crystal  theory  conventional cell volume (Z = 2) [Å³]
β-cobalt(II) pyrophosphate  HSE06 hybrid DFT  239.6